VCu₃ in Fm3̄m by PBEsol+DMFT → electronic specific heat coefficient C_el/T 10.988 mJ/(mol K²)
FeNiCuGe₂ in Pmma by r2SCAN → energy above the ground-state hull 40 meV atom⁻¹, E_coh per atom 4.28 eV per atom, density of states at the Fermi level 0.39 per eV per atom, unrenormalised electronic heat capacity coefficient 4.60 mJ/(mol K²), crystallographic density D_x 8.18 g cm⁻³
Y₅FeAu₂ in Pbam by r2SCAN → energy above the ground-state hull 141 meV atom⁻¹, E_coh per atom 4.41 eV per atom, density of states at the Fermi level 0.86 per eV per atom, unrenormalised electronic heat capacity coefficient 16.16 mJ/(mol K²), crystallographic density D_x 7.31 g cm⁻³, spin-orbit-corrected formation energy per atom -0.418 eV per atom
TaW2B in I41/amd by r²SCAN, harmonic → lattice vibrational entropy (r2SCAN, T = 298 K) 100.8 J/(mol K), r2SCAN wavenumber of the highest optical mode at Γ excluding the non-analytical term 619 cm-1, frequency of the leading phonon instability in r²SCAN (negative, 0 if no mode is unstable) 0 cm-1, min ω_opt(Γ) (r2SCAN, < 0 if imaginary) 50 cm-1, r²SCAN mean phonon frequency 272 cm-1, r2SCAN ZPE 50.6 meV atom⁻¹
amorphous Hf70Sc18Al12 oxynitride with 50% N by r²SCAN+rVV10 (remark: a learned potential made the glass) → vibrational entropy at 300 K 2.36 k_B per atom, energy of zero-point motion 70.2 meV atom⁻¹
GdYAs2 in R-3m by r²SCAN+rVV10 → energy above the ground-state hull 0.0 meV atom⁻¹, E_coh per atom 5.48 eV per atom, density of states at the Fermi level 0.07 per eV per atom, unrenormalised electronic heat capacity coefficient 0.64 mJ/(mol K²), crystallographic density D_x 6.63 g cm⁻³
HfRu₂Sb₂ in I4/mmm by PBEsol+DMFT → electronic specific heat coefficient C_el/T 5.870 mJ/(mol K²)
Ag2MgTiS4 in I-4 by r2SCAN → S_vib at 50 K 51.2 J/(mol K), S_vib at 100 K 112.0 J/(mol K), S_vib at 200 K 208.0 J/(mol K), S_vib at 298 K 276.8 J/(mol K), S_vib at 600 K 408.8 J/(mol K), S_vib at 1000 K 508.8 J/(mol K)
B₂AsP in Cm by r2SCAN → orientation-averaged linear thermal expansion coefficient α_L(300 K) 3.304 ppm/°C, Grüneisen parameter at 300 K 0.746, heat capacity at constant pressure (300 K) 63.36 J/(mol K), S(298.15 K) 50.12 J/(mol K)
ZrRhAl₅ in P4/mmm, biaxial ε_∥ = -2.4%, (100) plane by PBEsol+DMFT → electronic specific heat coefficient C_el/T 5.404 mJ/(mol K²)
CoPt2Ni4, (100) film, about 8 Å thick (on the ordered crystal's own axes), with Pd for the outermost Pt by PBEsol+DMFT → electronic specific heat coefficient C_el/T 219.31 mJ/(mol K²)
Ti₃Pd₃GeSi₂ in P6̄2m by r2SCAN → energy above the ground-state hull 43 meV atom⁻¹, E_coh per atom 5.18 eV per atom, density of states at the Fermi level 0.53 per eV per atom, unrenormalised electronic heat capacity coefficient 11.25 mJ/(mol K²), crystallographic density D_x 7.24 g cm⁻³
NbMn₈Co₃ in P3m1 by PBEsol+DMFT → electronic specific heat coefficient C_el/T 96.36 mJ/(mol K²)
Ta₅Cu₄Ge₄ in I4/m by r2SCAN → energy above the ground-state hull 0.0 meV atom⁻¹, E_coh per atom 5.73 eV per atom, density of states at the Fermi level 0.26 per eV per atom, unrenormalised electronic heat capacity coefficient 7.9 mJ/(mol K²), crystallographic density D_x 12.5 g cm⁻³, spin-orbit-corrected formation energy per atom -0.285 eV per atom
trinickel tetraselenide (Ni3Se4) in C2/m, at the lattice parameters of Pd₃Se₄ by PBEsol+DMFT → electronic specific heat coefficient C_el/T 15.225 mJ/(mol K²)
NaC6 in P6/mmm by r²SCAN+rVV10, quasi-harmonic to first order, at constant pressure, with the electrons' part, if any → r2SCAN isobaric heat capacity at 300 K 84.7 J/(mol K)
CoAuIn in P3m1 by PBEsol+DMFT → electronic specific heat coefficient C_el/T 18.684 mJ/(mol K²)
Ta₃RhGe₂C in Fd3̄m by r²SCAN, harmonic → high-to-low edge ratio of the lowest-lying vibrational band gap at the r2SCAN level (1 if no gap opens) 2.37, r2SCAN ZPE 41.2 meV atom⁻¹, lattice vibrational entropy (r2SCAN, T = 298 K) 217.7 J/(mol K)
AgAlCr₄S₈ in F4̄3m by r2SCAN → heat capacity at 50 K and constant volume 49 J/(mol K), heat capacity at 100 K and constant volume 144 J/(mol K), heat capacity at 200 K and constant volume 262 J/(mol K), heat capacity at 298 K and constant volume 305 J/(mol K), heat capacity at 600 K and constant volume 337 J/(mol K), heat capacity at 1000 K and constant volume 344 J/(mol K)
Nb6Al7 in R-3m by PBEsol+DMFT → electronic specific heat coefficient C_el/T 25.60 mJ/(mol K²)
NbSn₃Se₈ in P3m1 by PBEsol+DMFT → electronic specific heat coefficient C_el/T 10.36 mJ/(mol K²)
Ni₂PtAl₃ in P3m1, +1% equibiaxial strain in (101̄0), other strain components zero by PBEsol+DMFT → electronic specific heat coefficient C_el/T 8.238 mJ/(mol K²)
BiGe₅Te₄ in I4/mmm by r²SCAN+rVV10 → energy above the ground-state hull 160 meV atom⁻¹, E_coh per atom 3.24 eV per atom, density of states at the Fermi level 0.23 per eV per atom, unrenormalised electronic heat capacity coefficient 5.5 mJ/(mol K²), crystallographic density D_x 6.90 g cm⁻³, spin-orbit-corrected formation energy per atom 0.060 eV per atom
Y₂Ni₅C₃ in P4/mbm by r2SCAN → energy above the ground-state hull 0.0 meV atom⁻¹, E_coh per atom 5.80 eV per atom, density of states at the Fermi level 0.30 per eV per atom, unrenormalised electronic heat capacity coefficient 7.1 mJ/(mol K²), crystallographic density D_x 6.63 g cm⁻³
Hg₂ReF₆ in P3̄1m by r²SCAN+rVV10 → energy above the ground-state hull 20 meV atom⁻¹, E_coh per atom 3.54 eV per atom, density of states at the Fermi level 0.37 per eV per atom, unrenormalised electronic heat capacity coefficient 7.92 mJ/(mol K²), crystallographic density D_x 7.92 g cm⁻³, spin-orbit-corrected formation energy per atom -1.880 eV per atom
SbTe in P-3m1 by r²SCAN+rVV10 → energy above the ground-state hull 2 meV atom⁻¹, E_coh per atom 2.76 eV per atom, density of states at the Fermi level 0.018 per eV per atom, unrenormalised electronic heat capacity coefficient 0.08 mJ/(mol K²), crystallographic density D_x 6.39 g cm⁻³, spin-orbit-corrected formation energy per atom -0.100 eV per atom
Y₃Sc₃CoIn₂ in P6̄2m by r2SCAN → energy above the ground-state hull 32 meV atom⁻¹, E_coh per atom 4.14 eV per atom, density of states at the Fermi level 0.66 per eV per atom, unrenormalised electronic heat capacity coefficient 14.13 mJ/(mol K²), crystallographic density D_x 5.10 g cm⁻³
YFe in Cmcm by r2SCAN → energy above the ground-state hull 126 meV atom⁻¹, E_coh per atom 4.28 eV per atom, density of states at the Fermi level 0.75 per eV per atom, unrenormalised electronic heat capacity coefficient 3.52 mJ/(mol K²), crystallographic density D_x 5.45 g cm⁻³
Mo2RuCo5 in Amm2 by PBEsol+DMFT → electronic specific heat coefficient C_el/T 27.024 mJ/(mol K²)
TiCoGe in P6̄2m, -3.6% strain along the [112̄0] axis, no transverse cell relaxation by PBEsol+DMFT → electronic specific heat coefficient C_el/T 7.848 mJ/(mol K²)
UNp₂HfN₄ in P2/m by r2SCAN → energy above the ground-state hull 2 meV atom⁻¹, E_coh per atom 6.64 eV per atom, density of states at the Fermi level 0.48 per eV per atom, unrenormalised electronic heat capacity coefficient 8.96 mJ/(mol K²), crystallographic density D_x 14.16 g cm⁻³, spin-orbit-corrected formation energy per atom -1.688 eV per atom
CrMn₅Fe₂ in I4/mmm by r2SCAN → energy above the ground-state hull 39 meV atom⁻¹, E_coh per atom 3.58 eV per atom, density of states at the Fermi level 0.36 per eV per atom, unrenormalised electronic heat capacity coefficient 6.88 mJ/(mol K²), crystallographic density D_x 6.88 g cm⁻³